DFT results

Crystal & Space group & Method & Result \\
\hline
Nb1 Rh6 Si4 & P$\bar{6}$m2 & DFT (r2SCAN) & cell volume 152.6 Å³; number of formula units Z 1 \\
F1 Ir1 S1 & P3m1 & r2SCAN+rVV10 & volume of the unit cell 45.65 Å³; number of atoms in the cell 3 \\